1. Pd3Te8 (R-3): DFT-PBEsol density of states within about 0.4 eV of the Fermi energy 0.506 states/eV per atom
2. monoclinic TiV₃O₉ (Cc, #9): derived from the RPA on the spins' coupling (on r2SCAN+U's orbitals) (remark: too small to rank the orders) RPA stabilization energy of the lowest antiferro- or ferrimagnetic order over FM 0.7 meV per magnetic atom
3. hexagonal Sc₃N (P6₃/mcm, #193): DFT-HSE06 density of states within about 0.2 eV of the Fermi energy 0.909 states/eV per atom
4. Pd6Se7Cl (Pm), far pair: vdW-DF3-opt2 density of states within about 0.4 eV of the Fermi energy 0.567 states/eV per atom
5. C18H28CoN14O2S2 (P-1): r2SCAN+rVV10 zz component of the Co electric-field-gradient tensor in its principal axis system 12.1 ×10²¹ V/m², EFG asymmetry parameter η at the Co site 0.13, modulus of the cobalt nuclear quadrupole coupling e²Qq/h 123 MHz, highest Co NQR frequency 26.2 MHz, zz component of the O electric-field-gradient tensor in its principal axis system -14.2 ×10²¹ V/m², EFG asymmetry parameter η at the O site 0.84
6. monoclinic Ta₆O (C2/m, #12): DFT-r2SCAN magnetization M 0.00 Bohr magnetons per atom
7. Heusler CuAuZn2 (Fm-3m), (221) surface: DFT-r2SCAN workfunction 4.45 eV
8. orthorhombic Al₈SiO₁₄ (Pmc2₁, #26): DFT-r2SCAN (remark: signs depend on the cell's orientation) linear electro-optic coefficient r51 -0.15 pm/V, linear electro-optic coefficient r23 -0.09 pm/V, linear electro-optic coefficient r42 0.09 pm/V, linear electro-optic coefficient r13 -0.06 pm/V
9. tetragonal RuGa₃ (P4₂/mnm, #136), Si_Ga center, Wyckoff position 8j (0.35, 0.35, 0.27), chemical potential limit giving the lowest defect formation energy: r2SCAN with HSE06 band edges (remark: further charges may be stable) defect formation energy ΔH_D,q (q = +1, E_F = E_V) -0.10 eV, defect formation energy ΔH_D,q (q = 0, E_F = E_V) 0.69 eV
10. HfCuAl2 (Cmcm): DFT-r2SCAN zz component of the Hf electric-field-gradient tensor in its principal axis system -6.38 ×10²¹ V/m², EFG asymmetry parameter η at the Hf site 0.91, modulus of the hafnium nuclear quadrupole coupling e²Qq/h 520 MHz, highest Hf NQR frequency 102 MHz, zz component of the Cu electric-field-gradient tensor in its principal axis system 3.88 ×10²¹ V/m², EFG asymmetry parameter η at the Cu site 0.81
11. hexagonal LaAuSn (P6₃mc, #186): DFT-r2SCAN number of electrons in occupied 5s states per Sn atom 1.4, occupied Sn 5s band centre relative to E_F -7.86 eV, number of electrons in occupied 5p states per Sn atom 3.0, occupied Sn 5p band centre relative to E_F -2.64 eV
12. monoclinic CsRb₂Ir₃S₆ (Cm, #8): r2SCAN+SOC (remark: doubtful: it includes the strain energy of another functional's geometry) enthalpy of formation -0.84 eV atom⁻¹
13. tetragonal Sr₈PtBi₅ (I4̄, #82): r2SCAN+rVV10 calculated E_g 0.00 eV
14. tetragonal Ag₂InAlTe₄ (I4̄, #82), v_Al center, Δμ at the growth limit of lowest defect ΔH_f: r2SCAN+rVV10 with HSE06 band edges defect formation energy ΔH_D,q (q = +3, E_F = E_V) 2.17 eV, defect formation energy ΔH_D,q (q = +2, E_F = E_V) 2.10 eV, defect formation energy ΔH_D,q (q = +1, E_F = E_V) 1.94 eV, defect formation energy ΔH_D,q (q = 0, E_F = E_V) 1.71 eV, defect formation energy ΔH_D,q (q = -1, E_F = E_V) 2.17 eV, defect formation energy ΔH_D,q (q = -2, E_F = E_V) 2.98 eV
15. 1L-MoSe₂/Ru(101̄1): r2SCAN+rVV10 unrelaxed work of adhesion 1.490 J/m^2, interlayer spacing at the contact 2.269 Å, WF of the contact 5.076 eV, change in vacuum level upon adsorption of the 2D material -0.493 eV
16. cubic TmCu₄Ag (F4̄3m, #216): DFT-r2SCAN enthalpy of formation -0.26 eV atom⁻¹
17. half-Heusler ErPtBi: DFT-r2SCAN atomic volume 24.8 Å³/atom
18. rhombohedral Sc₃GaO₆ (R3̄, #148): DFT-r2SCAN enthalpy of formation -3.40 eV atom⁻¹
19. hexagonal Ti₄AlGeC₂ (P6̄m2, #187), v_Al× center, 32-atom simulation cell: DFT-PBEsol density of states within about 0.4 eV of the Fermi energy 0.515 states/eV per atom
20. monoclinic Mg₃Hf₂ZrN₆ (C2/m, #12), conduction electrons: r2SCAN + SOC Seebeck coefficient at 900 K and a carrier concentration of 1e+18 cm⁻³ -638 uV/K, Seebeck coefficient at 900 K and a carrier concentration of 1e+19 cm⁻³ -440 uV/K, Seebeck coefficient at 900 K and a carrier concentration of 1e+20 cm⁻³ -248 uV/K, Seebeck coefficient at 900 K and a carrier concentration of 1e+21 cm⁻³ -89 uV/K
21. LiNbO3-type ZnPbO3 (R3c): r2SCAN+rVV10 atomic volume 12.1 Å³/atom
22. tetragonal Ba₁₀CuRu₄O₂₀ (I4/m, #87): r2SCAN+U hull distance 3 meV atom⁻¹, density 6.63 g cm⁻³
23. hexagonal Y₂CuSi₃ (P6/mmm, #191): DFT-r2SCAN minimum copper–silicon bond distance d_min 2.25 Å, minimum yttrium–silicon bond distance d_min 3.06 Å
24. ThCr2Si2-type SrPd₂Sb₂: DFT-r2SCAN C_abs/V of a small sphere in water (400–700 nm) 21 μm²/μm³, C_abs/V of a small sphere in water (700–1350 nm) 11 μm²/μm³